{"formula": "In₁₄AlSb₃As₁₂", "sg": "I4̄", "xc": "HSE06", "conventional cell volume (Z = 2) [Å³]": 1754}
{"formula": "Ni₃Mo₂O₈(TeO₃)", "sg": "C2/m", "xc": "r2SCAN+U", "conventional cell volume [Å³]": 825.5, "number of formula units Z": 4}
{"formula": "Ca₂NbN₃", "sg": "C2/c", "xc": "SevenNet-0 (machine-learned potential)", "conventional cell volume (24 atoms) [Å³]": 378.1}
{"formula": "HfSi₂", "sg": "Fddd", "xc": "PBEsol", "conventional cell volume [Å³]": 377.3, "number of atoms in the cell": 24, "volume per atom [Å³]": 15.72}
{"formula": "Cs₂MgSiS₄", "sg": "Fddd", "xc": "HSE06", "conventional cell volume (64 atoms) [Å³]": 2095}
{"formula": "Pd₅Cu₄", "sg": "I4/mmm", "xc": "PBEsol", "conventional cell volume (Z = 2) [Å³]": 238.3}
{"formula": "LuYSeF₄", "sg": "R3m", "xc": "r2SCAN", "conventional cell volume (hexagonal axes) [Å³]": 293.4, "number of atoms in the cell": 21}
{"formula": "AlB₄N₅", "sg": "Imm2", "xc": "WC", "conventional cell volume (20 atoms) [Å³]": 134.7}